{"compound": "ZrRh4In3", "space_group": "I4/mmm, tetragonal", "method": "r2SCAN", "C11 [GPa]": 255, "C12 [GPa]": 118, "C13 [GPa]": 151, "C33 [GPa]": 223, "C44 [GPa]": 88.4, "C66 [GPa]": 96.6}
{"compound": "Y2TaPt4Ga3", "space_group": "P-4m2", "method": "r2SCAN", "C11 [GPa]": 160, "C12 [GPa]": 140, "C13 [GPa]": 141, "C33 [GPa]": 215, "C44 [GPa]": 41.3, "C66 [GPa]": 66.0}
{"compound": "SrLaCrO4", "space_group": "I4mm, tetragonal", "method": "r2SCAN+U and HSE06", "C11 [GPa]": 297, "C12 [GPa]": 67.9, "C13 [GPa]": 94.5, "C33 [GPa]": 301, "C44 [GPa]": 80.9, "C66 [GPa]": 76.4}
{"compound": "CuGaSeS", "space_group": "Cc", "method": "r2SCAN", "C44 [GPa]": 49.3, "C55 [GPa]": 49.2, "C66 [GPa]": 22.6, "C15 [GPa]": -1.2, "C25 [GPa]": 2.2, "C35 [GPa]": 0.5}
{"compound": "CoRhAsO6", "space_group": "P-31c, trigonal", "method": "r2SCAN+U", "C11 [GPa]": 362, "C12 [GPa]": 146, "C13 [GPa]": 90.0, "C33 [GPa]": 177, "C44 [GPa]": 70.2, "C15 [GPa]": -7.5}
{"compound": "HfZrCS", "space_group": "P-3m1", "method": "r2SCAN", "C11 [GPa]": 324, "C12 [GPa]": 91.1, "C13 [GPa]": 108, "C33 [GPa]": 341, "C44 [GPa]": 145, "C14 [GPa]": 2.7}
{"compound": "Ba2La4CuPtO10", "space_group": "Cmmm, orthorhombic", "method": "r2SCAN", "C11 [GPa]": 214, "C12 [GPa]": 80.7, "C13 [GPa]": 87.8, "C22 [GPa]": 203, "C23 [GPa]": 67.3, "C33 [GPa]": 231}
{"compound": "SrCaMgSbAs", "space_group": "Cmc21, orthorhombic", "method": "r2SCAN+rVV10 and r2SCAN", "C11 [GPa]": 97.2, "C12 [GPa]": 34.4, "C13 [GPa]": 20.5, "C22 [GPa]": 81.2, "C23 [GPa]": 17.6, "C33 [GPa]": 74.9}
{"compound": "C10H6N2S2", "space_group": "C2/c, monoclinic", "method": "r2SCAN+rVV10", "C44 [GPa]": 3.3, "C55 [GPa]": 11.3, "C66 [GPa]": 6.7, "C15 [GPa]": -8.2, "C25 [GPa]": 1.3, "C35 [GPa]": -4.1}
{"compound": "BaSr2MoN4", "space_group": "Pmn21", "method": "r2SCAN", "C44 [GPa]": 28.6, "C55 [GPa]": 35.6, "C66 [GPa]": 13.3}
{"compound": "gold(III) fluoride", "space_group": "P6122, hexagonal", "method": "r2SCAN+rVV10", "C11 [GPa]": 36.4, "C12 [GPa]": 20.7, "C13 [GPa]": 29.6, "C33 [GPa]": 78.7, "C44 [GPa]": 16.8}
{"compound": "x-dicalcium silicate", "method": "r2SCAN", "C11 [GPa]": 105, "C12 [GPa]": 80.1, "C13 [GPa]": 55.0, "C22 [GPa]": 168, "C23 [GPa]": 75.4, "C33 [GPa]": 123}
{"compound": "Mg2FeV3O11", "space_group": "P-1, triclinic", "method": "r2SCAN+U", "C24 [GPa]": 2.4, "C25 [GPa]": -1.8, "C26 [GPa]": -12.1, "C34 [GPa]": -9.7, "C35 [GPa]": -1.7, "C36 [GPa]": 6.3}
{"compound": "ScIr4ZnGa2", "space_group": "P4/mmm, tetragonal", "method": "r2SCAN", "C11 [GPa]": 370, "C12 [GPa]": 139, "C13 [GPa]": 171, "C33 [GPa]": 342, "C44 [GPa]": 112, "C66 [GPa]": 94.7}
{"compound": "alpha-manganese pyrovanadate", "space_group": "P-1, triclinic", "method": "r2SCAN+U", "C44 [GPa]": 30.4, "C55 [GPa]": 34.6, "C66 [GPa]": 30.9, "C14 [GPa]": -3.0, "C15 [GPa]": -1.2, "C16 [GPa]": -1.8}
{"compound": "BaPr2CoS5", "space_group": "I4/mcm", "method": "r2SCAN", "C11 [GPa]": 107, "C12 [GPa]": 47.7, "C13 [GPa]": 41.2, "C33 [GPa]": 117, "C44 [GPa]": 37.2, "C66 [GPa]": 42.2}
{"compound": "Ba4Au3Br", "space_group": "Cmmm", "method": "r2SCAN", "C44 [GPa]": 8.6, "C55 [GPa]": 21.5, "C66 [GPa]": 8.0}
{"compound": "CdZnSn2As4", "space_group": "I-4, tetragonal", "method": "r2SCAN+rVV10", "C16 [GPa]": 0.2}
{"compound": "YSbS3", "space_group": "P21/m", "method": "r2SCAN+rVV10", "C11 [GPa]": 109, "C12 [GPa]": 44.9, "C13 [GPa]": 47.2, "C22 [GPa]": 110, "C23 [GPa]": 38.8, "C33 [GPa]": 87.0}
{"compound": "Cu3SeS", "space_group": "P63mc", "method": "r2SCAN", "C11 [GPa]": 104, "C12 [GPa]": 77.9, "C13 [GPa]": 69.4, "C33 [GPa]": 117, "C44 [GPa]": 17.7}
{"compound": "Zn4SeS3", "space_group": "P-43m, cubic", "method": "r2SCAN", "C11 [GPa]": 102, "C12 [GPa]": 60.8, "C44 [GPa]": 47.5}
{"compound": "Er(ClO4)3·H2O", "space_group": "P-1, triclinic", "method": "r2SCAN", "C11 [GPa]": 51.4, "C12 [GPa]": 16.0, "C13 [GPa]": 15.4, "C22 [GPa]": 31.2, "C23 [GPa]": 27.1, "C33 [GPa]": 47.8}
{"compound": "Sc2NiP", "space_group": "P21/m", "method": "r2SCAN", "C46 [GPa]": 3.8}
{"compound": "Ag3In2GaSe6", "space_group": "C2, monoclinic", "method": "r2SCAN+rVV10", "C44 [GPa]": 15.8, "C55 [GPa]": 9.0, "C66 [GPa]": 16.6, "C15 [GPa]": 0.0, "C25 [GPa]": 0.0, "C35 [GPa]": -0.1}
{"compound": "Sr2Pd4InSi3", "space_group": "P-4m2", "method": "r2SCAN", "C11 [GPa]": 146, "C12 [GPa]": 57.8, "C13 [GPa]": 88.3, "C33 [GPa]": 132, "C44 [GPa]": 41.6, "C66 [GPa]": 28.2}
{"compound": "MgAu2F8", "space_group": "P21/c, monoclinic", "method": "r2SCAN", "C11 [GPa]": 67.4, "C12 [GPa]": 12.4, "C13 [GPa]": 20.1, "C22 [GPa]": 30.3, "C23 [GPa]": 11.4, "C33 [GPa]": 43.4}
{"compound": "CrTh2N3", "space_group": "Immm, orthorhombic", "method": "r2SCAN", "C44 [GPa]": 134, "C55 [GPa]": 105, "C66 [GPa]": 91.7}
{"compound": "Sc6ZrSe8", "space_group": "Fm-3m, cubic", "method": "r2SCAN", "C11 [GPa]": 186, "C12 [GPa]": 25.2, "C44 [GPa]": 31.6}
{"compound": "CaMg2Ga4", "space_group": "C2/c", "method": "r2SCAN", "C46 [GPa]": -0.7}
{"compound": "C16H16Cl4N2O6U", "space_group": "P-1, triclinic", "method": "r2SCAN+rVV10", "C24 [GPa]": 2.4, "C25 [GPa]": -1.7, "C26 [GPa]": -0.5, "C34 [GPa]": 1.4, "C35 [GPa]": 13.8, "C36 [GPa]": -2.9}
{"compound": "NbPdPt2", "space_group": "Pmmn, orthorhombic", "method": "r2SCAN", "C44 [GPa]": 100, "C55 [GPa]": 73.0, "C66 [GPa]": 57.9}
{"compound": "tin ditelluride", "space_group": "P21/m, monoclinic", "method": "r2SCAN+rVV10", "C11 [GPa]": 30.4, "C12 [GPa]": 29.7, "C13 [GPa]": 12.4, "C22 [GPa]": 94.3, "C23 [GPa]": 22.3, "C33 [GPa]": 30.0}